{"compound": "KB2NbO6", "space_group": "R-3", "method": "MACE-MPA-0 (machine-learned potential)", "unit cell volume (hexagonal axes) [Å³]": 401.5, "number of formula units Z": 3}
{"compound": "O5 Sb1 Sr1 V1", "space_group": "P-1, triclinic", "method": "DFT (r2SCAN)", "volume of the conventional unit cell [Å³]": 251.9, "number of atoms in the cell": 16}
{"compound": "hcp Zn", "method": "PET-MAD-S 1.6 (machine-learned potential)", "remark": "doubtful: it relaxed to a cell whose proportions differ from the given one's by over 8%", "unit cell volume (2 atoms) [Å³]": 30.21}
{"compound": "Au2 Pt1", "space_group": "Immm, orthorhombic", "method": "MACE-MPA-0 (machine-learned potential)", "cell volume [Å³]": 102.5, "number of formula units Z": 2, "volume per atom [Å³]": 17.09}
{"compound": "Pt2 S2 Se5 Te1 Zr2", "space_group": "Pm, monoclinic", "method": "r²SCAN+rVV10", "unit cell volume [Å³]": 278.6, "number of formula units Z": 1, "volume per atom [Å³]": 23.22}
{"compound": "Cd1 Mg3 S4", "space_group": "P-43m, cubic", "method": "DFT (LDA)", "unit-cell volume [Å³]": 179.5, "number of formula units Z": 1}
{"compound": "Ni1 S3 Sr1", "space_group": "P6_3/mmc, hexagonal", "method": "DFT (r2SCAN)", "volume of the conventional unit cell [Å³]": 203.1, "number of atoms in the cell": 10, "volume per atom [Å³]": 20.31}
{"compound": "Mg1 Mn3 O8 Ti1", "space_group": "P1, triclinic", "method": "r²SCAN+U", "unit cell volume (Z = 1) [Å³]": 147.0, "volume per atom [Å³]": 11.31}
{"compound": "Mg2Hf2Nb", "space_group": "I4/mmm", "method": "PET-OMat-S (machine-learned potential)", "remark": "doubtful: it relaxed to a cell whose proportions differ from the given one's by over 8%", "volume of the conventional unit cell [Å³]": 217.7, "number of formula units Z": 2, "volume per atom [Å³]": 21.77}
{"compound": "In1 Sb1 Te3", "space_group": "C2/m, monoclinic", "method": "PBE+D3(BJ)", "volume of the unit cell [Å³]": 611.4, "number of atoms in the cell": 20}
{"compound": "Cu1 Li2 O2", "space_group": "P2_1/c, monoclinic", "method": "r²SCAN+rVV10", "cell volume V [Å³]": 85.40, "number of atoms in the cell": 10}
{"compound": "Fe1 Ir2 Pt2 Zr1", "space_group": "I4/mmm, tetragonal", "method": "DFT (r2SCAN)", "conventional cell volume [Å³]": 363.1, "number of formula units Z": 4}